AgGaSiSe₄ (space group #82), Ga vacancy defect, in the growth that favours it most
functional: r²SCAN+rVV10 with HSE06 band edges
remark: further charges may be stable
formation energy E_f of the defect with charge +3 for a Fermi level at the top of the valence band: 1.78 eV
formation energy E_f of the defect with charge +2 for a Fermi level at the top of the valence band: 1.64 eV
formation energy E_f of the defect with charge +1 for a Fermi level at the top of the valence band: 1.90 eV
formation energy E_f of the defect with charge 0 for a Fermi level at the top of the valence band: 2.36 eV
formation energy E_f of the defect with charge -1 for a Fermi level at the top of the valence band: 2.71 eV
formation energy E_f of the defect with charge -2 for a Fermi level at the top of the valence band: 4.03 eV

Ba₂HfO₄ (space group #139), H interstitial, in the growth that favours it most
functional: r²SCAN with HSE06 band edges
formation energy E_f of the defect with charge +1 for a Fermi level at the top of the valence band: -1.59 eV
formation energy E_f of the defect with charge -1 for a Fermi level at the top of the valence band: 4.88 eV

olivine-type Mg₂SiSe₄, Li substitutional on Mg, site 4c at 0.23 0.25 0.49, in the growth that favours it most
functional: r²SCAN with HSE06 band edges
remark: further charges may be stable
formation energy E_f of the defect with charge 0 for a Fermi level at the top of the valence band: 0.87 eV
formation energy E_f of the defect with charge -1 for a Fermi level at the top of the valence band: 1.28 eV

Ag2ZnSnTe4 (space group I-4), F on Te's site, in the growth that favours it most
functional: r²SCAN+rVV10 with HSE06 band edges
formation energy E_f of the defect with charge +1 for a Fermi level at the top of the valence band: 1.33 eV
formation energy E_f of the defect with charge 0 for a Fermi level at the top of the valence band: 1.98 eV
formation energy E_f of the defect with charge -1 for a Fermi level at the top of the valence band: 2.08 eV

stannite Cu2ZnGeSe4 (space group I-42m), interstitial H, in the growth that favours it most
functional: r²SCAN with HSE06 band edges
formation energy E_f of the defect with charge +1 for a Fermi level at the top of the valence band: 1.27 eV
formation energy E_f of the defect with charge 0 for a Fermi level at the top of the valence band: 2.07 eV
formation energy E_f of the defect with charge -1 for a Fermi level at the top of the valence band: 2.91 eV

SnS₂ (space group #166), Cl substitutional on S, site 6c at 0 0 0.36, in the growth that favours it most
functional: r²SCAN+rVV10 with HSE06 band edges
remark: further charges may be stable
formation energy E_f of the defect with charge +1 for a Fermi level at the top of the valence band: -1.14 eV

HgCd₄Se₅ (space group #156), Se vacancy defect, site 1b at 1/3 2/3 0.17, in the growth that favours it most
functional: r²SCAN+rVV10 with HSE06 band edges
remark: further charges may be stable
formation energy E_f of the defect with charge +2 for a Fermi level at the top of the valence band: 0.25 eV
formation energy E_f of the defect with charge +1 for a Fermi level at the top of the valence band: 1.16 eV
formation energy E_f of the defect with charge 0 for a Fermi level at the top of the valence band: 0.99 eV

Ba₂GaGeN (space group #11), H interstitial, in the growth that favours it most
functional: r²SCAN+rVV10 with HSE06 band edges
formation energy E_f of the defect with charge 0 for a Fermi level at the top of the valence band: 0.62 eV
formation energy E_f of the defect with charge -1 for a Fermi level at the top of the valence band: 1.05 eV

Pb₅Zr₄TiO₁₅ (space group #8), Al substitutional on Ti, in the growth that favours it most
functional: r²SCAN with HSE06 band edges
remark: further charges may be stable
formation energy E_f of the defect with charge -1 for a Fermi level at the top of the valence band: 2.09 eV

AsSe₂ (space group #5), Sb substitutional on Se, site 4c at 0.03 0.28 0.93, in the growth that favours it most
functional: r²SCAN+rVV10 with HSE06 band edges
formation energy E_f of the defect with charge +1 for a Fermi level at the top of the valence band: 0.91 eV
formation energy E_f of the defect with charge 0 for a Fermi level at the top of the valence band: 1.36 eV
formation energy E_f of the defect with charge -1 for a Fermi level at the top of the valence band: 2.04 eV

AgZn₂AlTe₄ (space group #121), Al vacancy defect, in the growth that favours it most
functional: r²SCAN+rVV10 with HSE06 band edges
remark: further charges may be stable
formation energy E_f of the defect with charge -3 for a Fermi level at the top of the valence band: 4.58 eV

AgCu₂PS₄ (space group #121), S vacancy defect, in the growth that favours it most
functional: r²SCAN with HSE06 band edges
formation energy E_f of the defect with charge 0 for a Fermi level at the top of the valence band: 0.93 eV
formation energy E_f of the defect with charge -1 for a Fermi level at the top of the valence band: 3.16 eV
formation energy E_f of the defect with charge -2 for a Fermi level at the top of the valence band: 5.02 eV

ScAl₇N₈ (space group #8), Mg substitutional on Al, site 2a at 0.51 0 0.01, in the growth that favours it most
functional: r²SCAN with HSE06 band edges
remark: further charges may be stable
formation energy E_f of the defect with charge +1 for a Fermi level at the top of the valence band: 2.15 eV
formation energy E_f of the defect with charge 0 for a Fermi level at the top of the valence band: 1.84 eV
formation energy E_f of the defect with charge -1 for a Fermi level at the top of the valence band: 2.96 eV

beta-Li3TaO4 (space group C2/c), N on O's site, site 8f at 0.17 0.38 0.86, in the growth that favours it most
functional: r²SCAN with HSE06 band edges
formation energy E_f of the defect with charge +3 for a Fermi level at the top of the valence band: -1.85 eV
formation energy E_f of the defect with charge +2 for a Fermi level at the top of the valence band: -0.73 eV
formation energy E_f of the defect with charge 0 for a Fermi level at the top of the valence band: 2.32 eV
formation energy E_f of the defect with charge -1 for a Fermi level at the top of the valence band: 4.42 eV

MgCdO2 (space group R3m), interstitial O, in the growth that favours it most
functional: r²SCAN with HSE06 band edges
remark: further charges may be stable
formation energy E_f of the defect with charge 0 for a Fermi level at the top of the valence band: 2.04 eV
formation energy E_f of the defect with charge -1 for a Fermi level at the top of the valence band: 4.73 eV
formation energy E_f of the defect with charge -2 for a Fermi level at the top of the valence band: 7.32 eV

LaBiCu2O2Se2 (space group P4mm), O on Se's site, site 1b at 0.5 0.5 0.82, in the growth that favours it most
functional: r²SCAN with HSE06 band edges
formation energy E_f of the defect with charge 0 for a Fermi level at the top of the valence band: 1.22 eV
formation energy E_f of the defect with charge -1 for a Fermi level at the top of the valence band: 3.07 eV
formation energy E_f of the defect with charge -2 for a Fermi level at the top of the valence band: 4.03 eV

Cs2Rb3Br5 (space group C2/m), interstitial H, in the growth that favours it most
functional: r²SCAN+rVV10 with HSE06 band edges
formation energy E_f of the defect with charge +1 for a Fermi level at the top of the valence band: -0.63 eV
formation energy E_f of the defect with charge 0 for a Fermi level at the top of the valence band: 2.81 eV
formation energy E_f of the defect with charge -1 for a Fermi level at the top of the valence band: 5.77 eV

Ba4MgSi2N6 (space group Fddd), interstitial H, in the growth that favours it most
functional: r²SCAN with HSE06 band edges
formation energy E_f of the defect with charge +1 for a Fermi level at the top of the valence band: -0.61 eV
formation energy E_f of the defect with charge -1 for a Fermi level at the top of the valence band: 2.31 eV

Zn₂SnO₄ (space group #91), Al substitutional on Zn, site 4a at 0 0.22 0, in the growth that favours it most
functional: r²SCAN with HSE06 band edges
formation energy E_f of the defect with charge +1 for a Fermi level at the top of the valence band: -2.70 eV
formation energy E_f of the defect with charge 0 for a Fermi level at the top of the valence band: 0.53 eV

Cd2SeS (space group P3m1), Li on Cd's site, site 1a at 0 0 0, in the growth that favours it most
functional: r²SCAN+rVV10 with HSE06 band edges
formation energy E_f of the defect with charge +1 for a Fermi level at the top of the valence band: 1.32 eV
formation energy E_f of the defect with charge 0 for a Fermi level at the top of the valence band: 1.12 eV
formation energy E_f of the defect with charge -1 for a Fermi level at the top of the valence band: 1.24 eV

ZnAs₂ (space group #14), Ge substitutional on As, site 4e at 0.39 0.58 0.72, in the growth that favours it most
functional: r²SCAN with HSE06 band edges
formation energy E_f of the defect with charge 0 for a Fermi level at the top of the valence band: 1.11 eV
formation energy E_f of the defect with charge -1 for a Fermi level at the top of the valence band: 1.14 eV

PdSO4 (space group C2/c), interstitial Pd, in the growth that favours it most
functional: r²SCAN with HSE06 band edges
formation energy E_f of the defect with charge +1 for a Fermi level at the top of the valence band: 0.26 eV
formation energy E_f of the defect with charge 0 for a Fermi level at the top of the valence band: 2.10 eV
formation energy E_f of the defect with charge -1 for a Fermi level at the top of the valence band: 4.42 eV

gamma-TeO₂ (space group #19), H interstitial, in the growth that favours it most
functional: r²SCAN with HSE06 band edges
formation energy E_f of the defect with charge +1 for a Fermi level at the top of the valence band: -1.64 eV
formation energy E_f of the defect with charge 0 for a Fermi level at the top of the valence band: 1.76 eV
formation energy E_f of the defect with charge -1 for a Fermi level at the top of the valence band: 4.75 eV

GaAl2N3 (space group Cc), Fe on Ga's site, in the growth that favours it most
functional: r²SCAN with HSE06 band edges
formation energy E_f of the defect with charge +3 for a Fermi level at the top of the valence band: 0.29 eV
formation energy E_f of the defect with charge +2 for a Fermi level at the top of the valence band: 0.20 eV
formation energy E_f of the defect with charge +1 for a Fermi level at the top of the valence band: 0.53 eV
formation energy E_f of the defect with charge 0 for a Fermi level at the top of the valence band: 1.42 eV
formation energy E_f of the defect with charge -1 for a Fermi level at the top of the valence band: 5.03 eV
formation energy E_f of the defect with charge -2 for a Fermi level at the top of the valence band: 10.36 eV

pseudocubic Si₃P₄ (space group #215), P self-interstitial, in the growth that favours it most
functional: r²SCAN with HSE06 band edges
remark: further charges may be stable
formation energy E_f of the defect with charge +5 for a Fermi level at the top of the valence band: 1.23 eV
formation energy E_f of the defect with charge +4 for a Fermi level at the top of the valence band: 1.10 eV
formation energy E_f of the defect with charge +3 for a Fermi level at the top of the valence band: 1.01 eV
formation energy E_f of the defect with charge +2 for a Fermi level at the top of the valence band: 1.59 eV
formation energy E_f of the defect with charge +1 for a Fermi level at the top of the valence band: 2.20 eV
formation energy E_f of the defect with charge 0 for a Fermi level at the top of the valence band: 3.17 eV

HfNb₃O₆ (space group #148), Nb vacancy defect, in the growth that favours it most
functional: r²SCAN with HSE06 band edges
remark: further charges may be stable
formation energy E_f of the defect with charge +1 for a Fermi level at the top of the valence band: 2.93 eV
formation energy E_f of the defect with charge 0 for a Fermi level at the top of the valence band: 3.44 eV
formation energy E_f of the defect with charge -1 for a Fermi level at the top of the valence band: 4.36 eV
formation energy E_f of the defect with charge -2 for a Fermi level at the top of the valence band: 5.76 eV
formation energy E_f of the defect with charge -3 for a Fermi level at the top of the valence band: 7.56 eV

SrGa₂O₄ (space group #4), Ga self-interstitial, in the growth that favours it most
functional: r²SCAN with HSE06 band edges
remark: further charges may be stable
formation energy E_f of the defect with charge +3 for a Fermi level at the top of the valence band: -7.30 eV
formation energy E_f of the defect with charge +2 for a Fermi level at the top of the valence band: -4.25 eV
formation energy E_f of the defect with charge +1 for a Fermi level at the top of the valence band: -1.77 eV

BaMg3TiN4 (space group Cm), Ti vacancy, in the growth that favours it most
functional: r²SCAN with HSE06 band edges
remark: further charges may be stable
formation energy E_f of the defect with charge +2 for a Fermi level at the top of the valence band: 2.95 eV
formation energy E_f of the defect with charge +1 for a Fermi level at the top of the valence band: 4.11 eV
formation energy E_f of the defect with charge 0 for a Fermi level at the top of the valence band: 5.59 eV
formation energy E_f of the defect with charge -1 for a Fermi level at the top of the valence band: 7.39 eV
formation energy E_f of the defect with charge -2 for a Fermi level at the top of the valence band: 8.47 eV
formation energy E_f of the defect with charge -3 for a Fermi level at the top of the valence band: 10.07 eV

SrAl4O7 (space group C2/c), Mg on Al's site, site 8f at 0.12 0.44 0.77, in the growth that favours it most
functional: r²SCAN with HSE06 band edges
formation energy E_f of the defect with charge +1 for a Fermi level at the top of the valence band: 3.07 eV
formation energy E_f of the defect with charge 0 for a Fermi level at the top of the valence band: 2.19 eV
formation energy E_f of the defect with charge -1 for a Fermi level at the top of the valence band: 3.46 eV

hexagonal RbMgF₃, S substitutional on F, site 12k at 0.17 0.33 0.58, in the growth that favours it most
functional: r²SCAN with HSE06 band edges
remark: further charges may be stable
formation energy E_f of the defect with charge 0 for a Fermi level at the top of the valence band: 2.98 eV
formation energy E_f of the defect with charge -1 for a Fermi level at the top of the valence band: 8.22 eV

RbNa2BO3 (space group Pmmn), Pr on Na's site, in the growth that favours it most
functional: r²SCAN with HSE06 band edges
remark: further charges may be stable
formation energy E_f of the defect with charge +2 for a Fermi level at the top of the valence band: -3.61 eV
formation energy E_f of the defect with charge +1 for a Fermi level at the top of the valence band: -0.05 eV
formation energy E_f of the defect with charge 0 for a Fermi level at the top of the valence band: 4.60 eV

La₂Pd₂O₅ (space group #84), N substitutional on O, site 8k at 0.2 0.59 0.24, in the growth that favours it most
functional: r²SCAN with HSE06 band edges
formation energy E_f of the defect with charge +1 for a Fermi level at the top of the valence band: 2.51 eV
formation energy E_f of the defect with charge 0 for a Fermi level at the top of the valence band: 3.02 eV
formation energy E_f of the defect with charge -1 for a Fermi level at the top of the valence band: 4.64 eV